Calculated properties

P-4m2 InGaP2(100) [zincblende (110)] on Pnma SrSnO3(001) | r2SCAN+rVV10 with HSE06 band edges | valence offset (film less substrate): 2.58 eV | conduction offset (film less substrate): 0.79 eV
ZrCdN2 in I41/amd | WC | elastic constant C33: 216.7 GPa | elastic constant C44: 93.71 GPa | Poisson's ratio (Hill average): 0.298 | longitudinal speed of sound in a polycrystal: 6.387 km/s | transverse speed of sound in a polycrystal: 3.424 km/s | elastic Debye temperature: 486.9 K
Sr6CaHf(BO3)6 in R-3, interstitial H | r2SCAN with HSE06 band edges | transition level above valence band (+1/-1): 3.70 eV | transition level below conduction band (+1/-1): 2.76 eV
FeSi in P21/c | DFT-r2SCAN (remark: metallic, and in good metals electrons carry most of the heat) | bulk over shear modulus: 1.61 | longitudinal sound speed: 7.42 km/s | transverse sound speed: 4.33 km/s | mean sound speed: 4.80 km/s | Debye temperature: 643 K | minimum lattice thermal conductivity: 1.8 W/(m K); vs experimental value: FeSi (B20, P213): Debye temperature = 680 K (from elastic constants)
CuLi2P2O7 in C2/c | DFT-r2SCAN | elastic constant (C11): 164 GPa | elastic constant (C12): 38.2 GPa | elastic constant (C13): 45.1 GPa | elastic constant (C22): 69.9 GPa | elastic constant (C23): 49.6 GPa | elastic constant (C33): 68.4 GPa
Sc2(CH2O2N)(OCN)(OH)3F in P1 | DFT-HSE06 | volume: 11.3 Å³ per atom
Rh3Zr2Si4 in Cmce | DFT-r2SCAN | formation energy: -1.00 eV per atom
monoclinic GaTe, T = 600 K | r2SCAN+rVV10 | lattice thermal conductivity (a): 1.1 W/(m K) | lattice thermal conductivity (b): 4.6 W/(m K) | lattice thermal conductivity (c): 1.3 W/(m K)
Ti29S30 in Cm | DFT-PBEsol | density: 4.58 g/cm³ | energy above competing phases: 15 meV/atom | states at Fermi level: 0.17 per eV per atom
alpha-V4As3 | DFT-r2SCAN | states at the Fermi level per eV per atom of its element (V 3d): 0.78 | states at the Fermi level per eV per atom of its element (As 4s): 0.007 | states at the Fermi level per eV per atom of its element (As 4p): 0.097
Fe2ICl6 in C2/c | r2SCAN+U+rVV10 | states at the Fermi level per eV per atom of its element (Fe 3d): 0.017 | states at the Fermi level per eV per atom of its element (I 5p): 0.88 | states at the Fermi level per eV per atom of its element (Cl 3p): 0.003
α-Mg2GeO4 | r2SCAN with HSE06 band edges (remark: only lower bounds) | p type limit above valence band: 1.70 eV | n type limit below conduction band: 0.45 eV
Ga3PdSr in Cmcm | DFT-r2SCAN | vibrational free energy (50 K): 24 meV/atom | vibrational free energy (100 K): 19 meV/atom | vibrational free energy (200 K): -4 meV/atom | vibrational free energy (298 K): -39 meV/atom | vibrational free energy (600 K): -188 meV/atom | vibrational free energy (1000 K): -447 meV/atom
Hf3MnN in Cmcm | DFT-r2SCAN | elastic constant (C44): 92.9 GPa | elastic constant (C55): 88.0 GPa | elastic constant (C66): 103 GPa
LiGeNbO5 in Pnma | DFT-r2SCAN | bulk modulus: 105 GPa
LaNCl3 in P-1 | r2SCAN+rVV10 | field gradient Vzz (La): -1.52 ×10²¹ V/m² | field gradient's asymmetry (La): 0.49 | quadrupole coupling size (La): 7.55 MHz | highest NQR line (La): 1.58 MHz | field gradient Vzz (N): -11.5 ×10²¹ V/m² | field gradient's asymmetry (N): 0.01